First-principles data

crystal & space group & system & method & remark & result \\
\hline
WSe2 & - & Si migration by the interstitial mechanism, bulk 2H, charge 0 & r2SCAN & this method missed its lab check & energy barrier for diffusion within the (0 0 1) plane 1.35 eV \\
rhombohedral lithium tantalate (LiTaO$_3$) & R3c & La$_{i}$ diffusion, rhombohedral, q=+3 & HSE06 & - & migration energy barrier E$_m$ parallel to the (0 0 1) plane 4.97 eV \\